Computed values

| Formula | Space group | Method | Result |
|---|---|---|---|
| HfRhIrAl | I-4m2 | r2SCAN meta-GGA | principal component of the electric field gradient at the aluminum site 0.23 ×10²¹ V/m²; asymmetry parameter of the electric field gradient at Al 0.00; absolute value of eQV_zz/h at the aluminum nucleus 0.799 MHz; highest Al NQR frequency 0.240 MHz |
| Ta4GaC2S | P-6m2 | r2SCAN meta-GGA | principal component of the electric field gradient at the sulfur site 5.18 ×10²¹ V/m²; asymmetry parameter of the electric field gradient at S 0.00; absolute value of eQV_zz/h at the sulfur nucleus 8.69 MHz; highest S NQR frequency 4.34 MHz |
| EuAuIn2 | Cmcm | r2SCAN meta-GGA | principal component of the electric field gradient at the europium site 8.93 ×10²¹ V/m²; asymmetry parameter of the electric field gradient at Eu 0.59; absolute value of eQV_zz/h at the europium nucleus 195 MHz; highest Eu NQR frequency 55.2 MHz; principal component of the electric field gradient at the indium site 5.71 ×10²¹ V/m²; asymmetry parameter of the electric field gradient at In 0.59 |
| CaCo2Zn9 | I4_1/amd | r2SCAN meta-GGA | principal component of the electric field gradient at the calcium site 0.29 ×10²¹ V/m²; asymmetry parameter of the electric field gradient at Ca 0.00; absolute value of eQV_zz/h at the calcium nucleus 0.282 MHz; highest Ca NQR frequency 0.061 MHz; principal component of the electric field gradient at the cobalt site 6.45 ×10²¹ V/m²; asymmetry parameter of the electric field gradient at Co 0.96 |
| eta-Fe5Si3 | - | r2SCAN meta-GGA | principal component of the electric field gradient at the silicon site 3.72 ×10²¹ V/m²; asymmetry parameter of the electric field gradient at Si 0.46 |
| NiPSe4 | C2/m | r²SCAN+rVV10 | principal component of the electric field gradient at the nickel site 2.31 ×10²¹ V/m²; asymmetry parameter of the electric field gradient at Ni 0.74; absolute value of eQV_zz/h at the nickel nucleus 9.05 MHz; highest Ni NQR frequency 4.92 MHz; principal component of the electric field gradient at the phosphorus site -1.74 ×10²¹ V/m²; asymmetry parameter of the electric field gradient at P 0.53 |
| Dy2Sn2O7 | Fd-3m | r2SCAN meta-GGA | principal component of the electric field gradient at the tin site 9.77 ×10²¹ V/m²; asymmetry parameter of the electric field gradient at Sn 0.00 |
| NaMnBr3 | R-3 | r²SCAN+U+rVV10 | principal component of the electric field gradient at the sodium site 0.00 ×10²¹ V/m²; principal component of the electric field gradient at the manganese site 0.128 ×10²¹ V/m²; asymmetry parameter of the electric field gradient at Mn 0.00; absolute value of eQV_zz/h at the manganese nucleus 1.02 MHz; highest Mn NQR frequency 0.307 MHz; principal component of the electric field gradient at the bromine site -13.2 ×10²¹ V/m² |
| Tl4CaCd3F12 | Im-3m | r2SCAN meta-GGA | principal component of the electric field gradient at the thallium site 0.28 ×10²¹ V/m²; asymmetry parameter of the electric field gradient at Tl 0.00; principal component of the electric field gradient at the calcium site 0.00 ×10²¹ V/m²; principal component of the electric field gradient at the cadmium site -0.95 ×10²¹ V/m²; asymmetry parameter of the electric field gradient at Cd 0.00 |
| Ni8Si2As | Immm | r2SCAN meta-GGA | principal component of the electric field gradient at the silicon site -0.63 ×10²¹ V/m²; asymmetry parameter of the electric field gradient at Si 0.70; principal component of the electric field gradient at the arsenic site -2.91 ×10²¹ V/m²; asymmetry parameter of the electric field gradient at As 0.83; absolute value of eQV_zz/h at the arsenic nucleus 21.8 MHz; highest As NQR frequency 12.1 MHz |
| Fr2LiSbBr6 | Fm-3m | r²SCAN+rVV10 | principal component of the electric field gradient at the francium site 0.00 ×10²¹ V/m²; principal component of the electric field gradient at the lithium site 0.00 ×10²¹ V/m²; principal component of the electric field gradient at the antimony site 0.00 ×10²¹ V/m²; principal component of the electric field gradient at the bromine site 26.0 ×10²¹ V/m²; asymmetry parameter of the electric field gradient at Br 0.00; absolute value of eQV_zz/h at the bromine nucleus 194 MHz |
| HfNiAu | Cmcm | r2SCAN meta-GGA | principal component of the electric field gradient at the nickel site -2.98 ×10²¹ V/m²; asymmetry parameter of the electric field gradient at Ni 0.30 |
| LiFeSi2O6 | P2_1/c | r²SCAN+U | principal component of the electric field gradient at the lithium site -0.105 ×10²¹ V/m²; asymmetry parameter of the electric field gradient at Li 0.34; absolute value of eQV_zz/h at the lithium nucleus 0.102 MHz; highest Li NQR frequency 0.052 MHz; principal component of the electric field gradient at the iron site -1.07 ×10²¹ V/m²; asymmetry parameter of the electric field gradient at Fe 0.40 |
| Y2AgGa2 | C2/m | r2SCAN meta-GGA | principal component of the electric field gradient at the silver site 7.42 ×10²¹ V/m²; asymmetry parameter of the electric field gradient at Ag 0.10 |
| NbNiRuRh | Pmmm | r2SCAN meta-GGA | principal component of the electric field gradient at the niobium site -0.61 ×10²¹ V/m²; asymmetry parameter of the electric field gradient at Nb 0.35; absolute value of eQV_zz/h at the niobium nucleus 4.75 MHz; highest Nb NQR frequency 0.783 MHz; principal component of the electric field gradient at the nickel site -0.32 ×10²¹ V/m²; asymmetry parameter of the electric field gradient at Ni 0.48 |
| Na2CeSnCl8 | P2/m | r²SCAN+rVV10 | principal component of the electric field gradient at the sodium site 0.46 ×10²¹ V/m²; asymmetry parameter of the electric field gradient at Na 0.50; absolute value of eQV_zz/h at the sodium nucleus 1.17 MHz; highest Na NQR frequency 0.608 MHz; principal component of the electric field gradient at the tin site -10.3 ×10²¹ V/m²; asymmetry parameter of the electric field gradient at Sn 0.30 |